Simulation summary

Rb2LiGaBi2 (Ibam) by HSE06 -> calculated minimum direct band gap 0.82 eV, calculated band gap including spin-orbit coupling 0.19 eV, calculated direct band gap with SOC 0.22 eV
Ca2LaNi6Pt3 (R-3m) by r2SCAN+SOC -> orbital magnetic moment of nickel with spins along c 0.033 Bohr magnetons
Sr3ScRhO6 (R-3c) by r2SCAN -> modulus of the oxygen nuclear quadrupole coupling e²Qq/h 4.48 MHz, max. NQR freq. (O) 1.34 MHz
ZrMnCo2Ir2Al2 (P-4m2) by r2SCAN -> reflectance at a wavelength of 450 nm 48 %, reflectance at a wavelength of 550 nm 51 %, reflectance at a wavelength of 633 nm 48 %, reflectance at a wavelength of 650 nm 48 %
Li11Sr4Ca4CuP4N16 (P1) by r2SCAN+U ΔSCF, scaled to measurement -> estimated lowest 4f→5d absorption energy of Ce³⁺ 1.68 eV
La2Rh5SnB2 (P4/mbm) by r2SCAN -> L* 72, CIE a* -1, b* 0.00, C* (CIELAB color) 1
SrV4O9 (P4/n), V 2p level, reference: vanadium, in space group 229 by r2SCAN -> initial-state contribution to the core-level shift 1.10 eV
P4/mmm MnIr(112) on F-43m GaP(110) by r2SCAN+rVV10 (remark: this method failed a lab check: work of separation) -> ideal work of separation 2.54 J/m^2
ScHf4NbSi4 (P4/m) by r2SCAN (remark: metallic, and in good metals electrons carry most of the heat) -> ratio of bulk modulus to shear modulus 1.46, vl 5.60 km/s, sound velocity vT (shear mode) 3.35 km/s, Debye velocity 3.71 km/s, T_Debye 423 K, minimum lattice thermal conductivity κ_min 1.0 W m⁻¹ K⁻¹
Mg4VO5 (I4/m), start: r²SCAN by spin-polarised G₀W₀@r2SCAN (with r2SCAN+U's spin-orbit coupling added) -> Eg (r²SCAN+G₀W₀+SOC) 3.56 eV, conduction band edge spin splitting (r2SCAN+G0W0 with SOC) 0.00 eV, r2SCAN+G0W0+SOC separation between the conduction band edge and the lowest unoccupied d state 1.60 eV
CrTa2Te2Se4 (Pc) by r2SCAN+rVV10 -> cell volume per atom 24 Å^3/atom
Hf3SiO8 (P-43m) by r2SCAN -> formation enthalpy -3.6 eV per atom
α-BaZn2As2 by r2SCAN -> square root of the 1D mean-square displacement of Zn at 0 K 4.8 pm, square root of the 1D mean-square displacement of Zn at room temperature 10.6 pm, square root of the 1D mean-square displacement of As at 0 K 4.2 pm, square root of the 1D mean-square displacement of As at room temperature 9.1 pm, square root of the 1D mean-square displacement of Ba at 0 K 4.1 pm, square root of the 1D mean-square displacement of Ba at room temperature 10.6 pm
LuBiO4 (P2/c) by PBEsol -> frequency of the lowest Γ-point optical mode (negative values denote imaginary frequencies) 39.20 cm^-1
RuIr2Ag (P3m1) by HSE06 -> bulk modulus B0 254 GPa
Zn2CdHgS3Se (Pm) by MACE-MPA-0 (machine-learned potential) -> cell volume per atom 24 Å^3/atom
B2TeS2 (P2/m) by r2SCAN+rVV10 -> cell volume per atom 18 Å^3/atom
KGdS2 (R-3m) by r2SCAN+rVV10 -> shortest Gd–S bond length 2.79 Å, shortest K–S bond length 3.18 Å
InGa3N4 (Cm), Mg_Ga defect, 2a site (0.75, 0, 0.09), in equilibrium with the host's decomposition products by r2SCAN with HSE06 band edges -> formation energy for EF in the middle of the band gap 0.59 eV
Ti3NbIn2 (P4/mmm) by r2SCAN -> Im ε_inter at ħω = 0.5 eV 49, Im ε_inter at ħω = 0.75 eV 40, Im ε_inter at ħω = 1 eV 35, Im ε_inter at ħω = 1.25 eV 32, Im ε_inter at ħω = 1.5 eV 29, Im ε_inter at ħω = 2 eV 22
Pr3Ni4Ge4 (Immm) by r2SCAN -> bulk modulus B0 109 GPa
ZrScAg8 (P4/m) by HSE06 -> frequency of the lowest Γ-point optical mode (negative values denote imaginary frequencies) 80.48 cm^-1
K3Po2S (P-62m) by r2SCAN+rVV10 -> Po 6p contribution to N(EF) in states per eV per Po atom 1.19, S 3p contribution to N(EF) in states per eV per S atom 0.021
epsilon-molybdenum trioxide, Ga_Mo defect, sublattice concentration 1/8 by rVV10 -> net spin magnetization integrated over the cell 1 Bohr magnetons, largest atomic spin magnetic moment 0.352 Bohr magnetons